Compound	Space group	Functional	Remark	Result
FeGe3Se2Te2	Cm	HSE06	not the ground state; doubtful: it relaxed to a cell whose proportions differ from the given one's by over 8%	cell volume V (Z = 2) 396.9 Å³; volume per atom 24.81 Å³
příbramite (CuSbSe2)	Pnma	r2SCAN+rVV10	-	cell volume V (16 atoms) 376.0 Å³
LiPd2Bi2	Immm	r²SCAN	-	cell volume V (Z = 2) 200.0 Å³; volume per atom 20.00 Å³
Hf3MgN4	Pm-3m	GGA-PBEsol	-	cell volume V 88.49 Å³; number of atoms in the cell 8; volume per atom 11.06 Å³
Hg3ZnSeTe3	R3m	LDA	-	cell volume V (hexagonal axes) 736.3 Å³; number of formula units Z 3
SnSi3Ge3C	Cm	HISS	-	cell volume V (Z = 2) 307.5 Å³; volume per atom 19.22 Å³
B2 RuHf	Pm-3m	GGA-PBE	-	cell volume V (Z = 1) 34.05 Å³
AlBN2	P-6m2	r2SCAN+D3(BJ)	-	cell volume V 49.01 Å³; number of formula units Z 1
ZnY2Ge3	P6/mmm	r²SCAN	-	cell volume V 245.5 Å³; number of formula units Z 2
GaZnCu3Ca3	Cmc2_1	r²SCAN	-	cell volume V (Z = 4) 657.6 Å³; volume per atom 20.55 Å³
WTl2O4	P-3m1	r2SCAN+rVV10	-	cell volume V 268.9 Å³; number of formula units Z 2
Rh3Sc2Y	P4/mmm	PET-OMAD-S (machine-learned potential)	-	cell volume V (Z = 1) 102.9 Å³
CrZr4N5	R-3m	PET-OMat-S (machine-learned potential)	-	cell volume V (hexagonal axes, 30 atoms) 342.1 Å³
NdMnNiGe2	I-4m2	r²SCAN	-	cell volume V (Z = 2) 177.3 Å³
PrNaSe2	R-3m	r2SCAN+rVV10	-	cell volume V (hexagonal axes, 12 atoms) 327.6 Å³
Sn8Ti3Hf	P422	r²SCAN	-	cell volume V (12 atoms) 285.8 Å³
BiCuOTe	P4/nmm	r²SCAN	-	cell volume V (Z = 2) 156.4 Å³
SiGe	Pmm2	r²SCAN	-	cell volume V 256.1 Å³; number of atoms in the cell 12
KHO	Cmc2_1	mBEEF	-	cell volume V (12 atoms) 170.9 Å³; volume per atom 14.24 Å³
TiNbO3N	Imm2	r²SCAN	-	cell volume V 147.1 Å³; number of formula units Z 2
PaCr2RbO8	C2/m	r²SCAN	-	cell volume V (24 atoms) 448.8 Å³
MgAgCu4Co2	Pmm2	MACE-MPA-0 (machine-learned potential)	-	cell volume V 106.1 Å³; number of atoms in the cell 8
Pt5S3Se5Te2	P3m1	BEEF-vdW	-	cell volume V 351.1 Å³; number of formula units Z 1
zircon-type VLuO4	-	AM05	-	cell volume V 306.0 Å³; number of atoms in the cell 24; volume per atom 12.75 Å³